Computed values

Task: estimate the PBE0 result for As on Si's site next to Mg on Si's site in α-quartz SiO2 (P3221) (remark: the host may rearrange around As_Si–Mg_Si(+1)).
Answer: ε(+/0) − E<sub>v</sub> 1.78 eV

Task: estimate the r²SCAN+rVV10 with HSE06 band edges result for an I substitutional on Se in orthorhombic CuP<sub>2</sub>Se (Pbca).
Answer: ε(+/0) − E<sub>v</sub> 0.61 eV and E<sub>c</sub> − ε(+/0) 0.85 eV

Q: What does r²SCAN with HSE06 band edges give for interstitial Ga in InGa7N8 (Cm)?
A: The ε(3+/2+) − E<sub>v</sub> is 2.10 eV and the E<sub>c</sub> − ε(3+/2+) is 0.59 eV.

Q: What does DFT-HSE06 give for a Cr substitutional on Y in γ-yttrium disilicate?
A: The ε(+/0) − E<sub>v</sub> is 0.87 eV, the E<sub>c</sub> − ε(+/0) is 5.86 eV, the ε(0/−) − E<sub>v</sub> is 4.11 eV and the E<sub>c</sub> − ε(0/−) is 2.62 eV.

Q: What does r²SCAN with HSE06 band edges give for C on P's site in Sr3(BO3)P (P63/mmc)?
A: The ε(2+/+) − E<sub>v</sub> is 0.22 eV, the E<sub>c</sub> − ε(2+/+) is 2.69 eV, the ε(+/0) − E<sub>v</sub> is 0.96 eV, the E<sub>c</sub> − ε(+/0) is 1.95 eV, the ε(0/−) − E<sub>v</sub> is 1.87 eV and the E<sub>c</sub> − ε(0/−) is 1.04 eV.

Q: What does DFT-HSE06 give for a Mg substitutional on Y in monoclinic YScSe<sub>3</sub> (C2/m) (remark: further charges may be stable)?
A: The ε(0/−) − E<sub>v</sub> is 0.01 eV and the E<sub>c</sub> − ε(0/−) is 1.43 eV.

Q: What does r²SCAN+rVV10 with HSE06 band edges give for La on Ba's site in Ba2MgBi2 (Cmc21) (site 4a at 0 0.03 0) (remark: further charges may be stable)?
A: The ε(+/0) − E<sub>v</sub> is 0.94 eV and the E<sub>c</sub> − ε(+/0) is 0.01 eV.

Q: What does DD-RSH-CAM give for a vacant S site in orthorhombic ordered Hg<sub>0.75</sub>Cd<sub>0.25</sub>S (Pmn2<sub>1</sub>) (2a site at (0, 0.83, 0.13)) (remark: further charges may be stable)?
A: The ε(2+/0) − E<sub>v</sub> is 1.01 eV and the E<sub>c</sub> − ε(2+/0) is 0.11 eV.

Task: estimate the r²SCAN with HSE06 band edges result for a vacant O site in orthorhombic SrCa(CO<sub>3</sub>)<sub>2</sub> (Pmc2<sub>1</sub>) (site multiplicity 2, Wyckoff letter b, coordinates 0.5, 0.15, 0.88).
Answer: ε(−/2−) − E<sub>v</sub> 6.53 eV and E<sub>c</sub> − ε(−/2−) 0.26 eV

Task: estimate the r²SCAN with HSE06 band edges result for a native O interstitial in tetragonal yttrium orthovanadate (YVO<sub>4</sub>) (I4<sub>1</sub>/amd).
Answer: ε(2+/+) − E<sub>v</sub> 0.04 eV, E<sub>c</sub> − ε(2+/+) 4.45 eV, ε(+/0) − E<sub>v</sub> 1.07 eV, E<sub>c</sub> − ε(+/0) 3.42 eV, ε(0/2−) − E<sub>v</sub> 3.28 eV and E<sub>c</sub> − ε(0/2−) 1.21 eV

Task: estimate the DFT-HSE06 result for an Al–Mg defect pair (Al<sub>Ga</sub>–Mg<sub>Ga</sub>) in wurtzite gallium nitride.
Answer: ε(0/−) − E<sub>v</sub> 0.13 eV and E<sub>c</sub> − ε(0/−) 3.07 eV

Task: estimate the DFT-HSE06 result for a Zr substitutional on Pr in triclinic Pr<sub>2</sub>MoB<sub>2</sub>O<sub>9</sub> (P-1) (lattice site 2i, frac. coords [0.34, 0.29, 0.95]) (remark: further charges may be stable; 4f levels left out).
Answer: ε(+/0) − E<sub>v</sub> 4.00 eV and E<sub>c</sub> − ε(+/0) 0.73 eV